rubidium nickel iron fluoride RbNiFeF6 in #74 / r2SCAN+U / magnetization M 0.33 Bohr magnetons per atom
MgIn2Se4 in R-3m / r²SCAN / magnetization M 0.00 Bohr magnetons per atom